DFT results

When imiterite (Ag2HgS2) (P21/c) is calculated with r2SCAN, the cell volume (Z = 2) is 207.6 Å³.
When cubic RbKZnS (No. 216) is calculated with AM05, the cell volume (Z = 4) is 456.6 Å³ and the volume per atom is 28.54 Å³.
When cubic CsBaHgBi (No. 216) is calculated with r2SCAN, the cell volume (Z = 4) is 666.3 Å³.
When CaV2Ga4 (I4/mmm) is calculated with r2SCAN+rVV10, the cell volume (14 atoms) is 224.9 Å³.
We ran r2SCAN on wurtzite CdTe (P63mc) and found that its cell volume is 139.9 Å³, its number of atoms in the cell is 4 and its volume per atom is 34.98 Å³.
When L12 TaCo3 is calculated with PBEsol, the cell volume is 46.16 Å³, the number of formula units Z is 1 and the volume per atom is 11.54 Å³.
We ran r2SCAN on orthorhombic BaEuAg2 (No. 31) and found that its cell volume is 258.9 Å³, its number of formula units Z is 2 and its volume per atom is 32.36 Å³.
When tetragonal ZnMg2 (No. 140) is calculated with r2SCAN, the cell volume is 233.3 Å³ and the number of formula units Z is 4.